First-principles data

With HSE06, we obtain for a defect pair of Zr-site Ca and Zr-site Mg in monoclinic zirconium oxide (remark: shallow levels aren't counted) a min. stable charge state of -4 e.
With r2SCAN, we obtain for WNiRh (Imm2, #44) a modulus of elasticity in shear of 119 GPa, a Young's modulus of 314 GPa, a Poisson ratio of 0.32, a ρ_calc of 14.4 g/cm^3, a bulk modulus (K) of 293 GPa and a universal anisotropy index A^U of 1.3.
With HSE06, we obtain for Sr3Co2RuO9 (P1, #1) a magnitude of the largest Co magnetic moment within atomic spheres of 2.92 μB, a magnitude of the largest Ru magnetic moment within atomic spheres of 1.04 μB and a magnitude of the largest O magnetic moment within atomic spheres of 0.20 μB.
With r2SCAN+rVV10, we obtain for the (011) surface of Tm2Hg (Pnma) a surface energy γ of 1.54 J m-2.
Calculations on Ta4CoCuAl4 (Amm2, #38) with PBEsol+DMFT yield a largest long-lived d-shell local moment in the paramagnetic state of 0.501 μB, a maximum instantaneous local moment of a d shell of 1.454 μB and a quasiparticle mass enhancement of 1.347.
With r2SCAN+rVV10, we obtain for PdGa2Se4 (Pnnm, #58) a ρ_calc of 5.63 g/cm^3, a formation energy with respect to competing phases of 0 meV/atom and an E_coh per atom of 3.65 eV per atom.
With r2SCAN, we obtain for Hf2GaSb3 (P-4m2, #115) (remark: metallic, and in good metals electrons carry most of the heat) an electronic thermal conductivity LσT at 300 K (Wiedemann–Franz) of 25 W/mK, a bulk/shear modulus ratio of 1.52, a vl of 4.37 km/s, a speed of sound (transverse waves) of 2.59 km/s, a mean sound velocity vm of 2.87 km/s, a Debye characteristic temperature of 304 K and a minimum lattice thermal conductivity κ_min of 0.67 W/mK.
With r2SCAN+rVV10, we obtain for the (021) Pb6Te5 surface (C2/m, #12) a work function Φ of 3.68 eV.
With PBEsol, we obtain for Sb2AlAs3 (P-3m1, #164) a single-crystal elastic constant C33 of 102.4 GPa, a single-crystal elastic constant C44 of 58.77 GPa, a direction-averaged Drude plasma frequency of 6.532 eV, an ab-plane unscreened plasma frequency of 6.324 eV, an intraband plasma energy for polarisation parallel to the c axis of 6.930 eV and a direction-averaged ρλ of 11.54 10⁻¹⁶ Ω m².
Calculations on Y2Ga3Al3 (Pmmm) with r2SCAN yield a ħω_p of 6.08 eV, a Fermi-surface rms average of vF of 8.66 ×10⁵ m/s, a ρ0 × λ of 12.7 ×10⁻¹⁶ Ω m², an ωp,min of 5.97 eV, an ωp,max of 6.21 eV and a ρ × λ (best axis) of 11.8 ×10⁻¹⁶ Ω m².
With r2SCAN, we obtain for MgRuO4 (P21/c, #14) (remark: without LO-TO splitting) a highest Γ-point phonon frequency of 748 cm⁻¹.
As measured, (NH4)(N3) (Pmna) has a density of 1.346 g/cm³ (orthorhombic). With r2SCAN+rVV10, we obtain for ammonium azide (Pmna, #53) an E above hull of 178 meV/atom, an E_coh per atom of 3.65 eV per atom and a ρ_calc of 1.43 g/cm^3.